{"compound": "eta-N2Ti3", "method": "r²SCAN", "(1/ρ)(dρ/dT) at 300 K [% per K]": 0.46, "volume resistivity at 77 K [μΩ-cm]": 2.5, "ρ_wire (8 nm, 300 K, best of three axes) [μΩ-cm]": 49, "current-weighted MFP at 300 K [nm]": 5.4, "Drude scattering time τ at 300 K [fs]": 15, "κ_el at 300 K from the Wiedemann–Franz relation [W/mK]": 18}
{"compound": "CsO6Pb2Pu", "space_group": "R3", "method": "HSE06", "calculated minimum vertical gap between the valence and conduction bands [eV]": 2.48}
{"compound": "Sr3Mo2N6", "space_group": "Imm2", "system": "holes", "method": "r²SCAN + SOC", "remark": "The undoped crystal's own electrons and holes change the coefficient by 10 μV/K or more up to 10¹⁸ per cm³ at 900 K, and the second set's often at heavier doping and lower temperature too. Those values hang on the gap, and on giving electrons and holes the same relaxation time. r2SCAN usually makes a gap too narrow. HSE06 gives these bands a gap of 2.00 eV", "peak τ-scaled power factor σS²/τ at 300 K [×10¹⁰ W/(m K² s)]": 12, "peak τ-scaled power factor σS²/τ at 600 K [×10¹⁰ W/(m K² s)]": 22, "peak τ-scaled power factor σS²/τ at 900 K [×10¹⁰ W/(m K² s)]": 31}
{"compound": "CSeTi2", "space_group": "P6_3/mmc", "method": "r²SCAN", "mean net atomic charge of Ti from Bader analysis [e]": 1.61, "mean net atomic charge of C from Bader analysis [e]": -2.06, "mean net atomic charge of Se from Bader analysis [e]": -1.17}
{"compound": "C6H12N2S4", "space_group": "P-1", "method": "mTASK", "remark": "doubtful", "electron effective mass m* [mₑ]": 0.76}
{"compound": "RuTe2Y6", "space_group": "P-62m", "method": "r²SCAN+rVV10", "shear modulus μ [GPa]": 28.1, "Young's modulus (Y) [GPa]": 73.5, "Poisson's ratio": 0.31, "mass density [g/cm³]": 6.16, "bulk modulus B [GPa]": 64.3}
{"compound": "TiO2/InAlAs2 heterojunction", "method": "r²SCAN with hybrid band edges", "remark": "a learned potential made the glass; this method failed its lab check", "hole tunneling barrier [eV]": 2.976}
{"compound": "La5CuBi3", "space_group": "P63/mcm", "system": "(0001) surface", "method": "r²SCAN+rVV10", "E_vac − E_F [eV]": 2.67}
{"compound": "BaSb2Se4", "space_group": "P2_1/c", "system": "tin-on-antimony substitution, site multiplicity 4, Wyckoff letter e, coordinates 0.4 0.03 0.59", "method": "HSE06", "transition level (+/−) above E_v [eV]": 0.56, "transition level (+/−) below E_c [eV]": 1.09}
{"compound": "(N2H6)(C2O2N8)", "space_group": "P-1", "method": "r²SCAN+rVV10", "mean net atomic charge of C from Bader analysis [e]": 1.04, "mean net atomic charge of H from Bader analysis [e]": 0.54, "mean net atomic charge of O from Bader analysis [e]": -0.66, "mean net atomic charge of N from Bader analysis [e]": -0.40}
{"compound": "CaGeO3", "space_group": "C2/c", "system": "(001)-oriented surface, 5.4 Å slab", "method": "LDA", "remark": "doubtful: it includes the strain energy of another functional's geometry", "surface formation energy [J/m²]": 0.92}
{"compound": "Pt2ZnZr", "space_group": "Pmmn", "method": "r²SCAN", "bulk modulus B_0 [GPa]": 191}